First-principles data

We ran r2SCAN on GePN3 (space group P21) and found that its volume of the unit cell (10 atoms) is 119.5 Å³.

When Ba3SrY8Cu4O20 (space group Pm) is calculated with r2SCAN+U, the volume of the unit cell is 489.2 Å³ and the number of formula units Z is 1.

When K2LiBiCl6 (space group P4/mmm) is calculated with LDA, the volume of the unit cell (Z = 1) is 280.1 Å³.

When URe3C (space group Pm-3m) is calculated with r2SCAN, the volume of the unit cell is 72.75 Å³ and the number of formula units Z is 1.